Computed values

Q: What does r2SCAN give for In5Pt2Mg4 (space group P2/m)?
A: The volume is 21.0 Å³ per atom.

Q: What does HSE06 give for PbCdSb2 (space group I-42d)?
A: The calculated band gap is 0.00 eV.

Task: estimate the r2SCAN result for Ni2Y7Te2 (space group Imm2).
Answer: net spin moment (with spin-orbit coupling) 0.87 μB per formula unit

Q: What does r2SCAN give for a (101)-oriented surface of IrMoTa6 (space group I4/mmm) (terminated by half a layer of Ir, with Ta beneath)?
A: The surface energy is 3.24 J/m².

Q: What does r2SCAN give for Rh7Y3Si4 (space group C2/m)?
A: The interband ε2 (0.5 eV) is 83, the interband ε2 (0.75 eV) is 53, the interband ε2 (1 eV) is 35, the interband ε2 (1.25 eV) is 30, the interband ε2 (1.5 eV) is 28 and the interband ε2 (2 eV) is 22.

Q: What does r2SCAN+rVV10 give for AlSe (space group R3m)?
A: The volume is 25.0 Å³ per atom.

Q: What does r2SCAN give for Pd2Mg5Ba (space group Immm)?
A: The mean Bader charge (Ba) is 1.17 e, the mean Bader charge (Mg) is 1.14 e and the mean Bader charge (Pd) is -3.42 e.

Q: What does r2SCAN+rVV10 give for a (001)-oriented surface of HfSe2S (space group P21/m)?
A: The surface ionization energy is 5.77 eV.

Task: estimate the r2SCAN result for KVNiAs2 (space group I-4m2).
Answer: field gradient Vzz (As) 10.5 ×10²¹ V/m², field gradient's asymmetry (As) 0.29, quadrupole coupling size (As) 79.0 MHz and highest NQR line (As) 40.0 MHz

Q: What does r2SCAN give for a (01-18)-oriented surface of NbSc15Bi12Ca16S20 (space group R3m) (remark: on the Ca6Bi4Sc5S10 side of (01−18), next to Ca and Nb)?
A: The energy of H2's fragments side by side in r2SCAN is -0.05 eV.

Q: What does r2SCAN give for Sc2Ge (space group I4/mmm)?
A: The formation energy is -0.76 eV per atom.

Task: estimate the r2SCAN result for a (131)-oriented surface of Mg6Se5S (space group C2/m) (Mg6Se5S-terminated, with Mg6Se5S beneath, from the bulk band edges).
Answer: surface electron affinity 2.72 eV

Task: estimate the HSE06 result for NiPtAg2O4 (space group P2/m) (+1.5% uniaxial strain along [010]).
Answer: lowest optical phonon at the zone centre (negative if imaginary) 26.99 cm⁻¹

Q: What does r2SCAN give for Ga4Ru3Y2 (space group Fmmm)?
A: The mean Bader charge (Y) is 1.63 e, the mean Bader charge (Ru) is -0.75 e and the mean Bader charge (Ga) is -0.26 e.

Q: What does r2SCAN give for MgScB (space group P-3m1)?
A: The absorption of a small sphere in water (400 to 700 nm) is 28 μm²/μm³ and the absorption of a small sphere in water (700 to 1350 nm) is 3.4 μm²/μm³.

Q: What does r2SCAN+rVV10 give for B6P(0001) [R-3m] with a Zr2InN(0001) [P63/mmc] overlayer (remark: this method failed a lab check: work of separation)?
A: The work of separation is 4.47 J/m².